Compound  Space group  Functional  Result
C40 CrSi2  P6222  vdW-DF-cx  conventional cell volume (9 atoms) 105.5 Å³; volume per atom 11.72 Å³
BeHg3S4  P-43m  r2SCAN  unit cell volume 180.8 Å³; number of formula units Z 1
MgHg2  P4/nmm  r2SCAN  unit cell volume 136.3 Å³; number of formula units Z 2
ZrTi5Ru6  Immm  r2SCAN  cell volume 357.8 Å³; number of atoms in the cell 24
Sc2PdAg  Immm  HISS  volume of the unit cell (8 atoms) 152.6 Å³; volume per atom 19.08 Å³
V2FePd8  C2/m  r2SCAN  unit cell volume 319.4 Å³; number of formula units Z 2
Ga5Al2SbAs6  R3m  PBEsol  cell volume (hexagonal axes) 988.5 Å³; number of atoms in the cell 42
VRu3  I4/mmm  r2SCAN  cell volume V (Z = 2) 108.2 Å³
HfZrS6  Pm  PET-OMat-S+D3(BJ) (machine-learned potential)  conventional cell volume 159.8 Å³; number of formula units Z 1
calcium oxide  -  rev-vdW-DF2  cell volume (8 atoms) 110.7 Å³; volume per atom 13.83 Å³
SnWO4  I41/amd  r2SCAN  unit cell volume 397.9 Å³; number of atoms in the cell 24
LiMg4RhF12  I41md  r2SCAN  cell volume V (72 atoms) 784.8 Å³
W2IrCu  Pmm2  r2SCAN  unit cell volume 57.44 Å³; number of formula units Z 1
Ti6Mn5Al  Immm  PBEsol  conventional cell volume (Z = 2) 315.2 Å³; volume per atom 13.14 Å³
Sr2ZrReO6  C2/m  r2SCAN  cell volume 265.2 Å³; number of atoms in the cell 20
Zn2(NH2)F3  Cmcm  HSE06  cell volume 424.3 Å³; number of atoms in the cell 32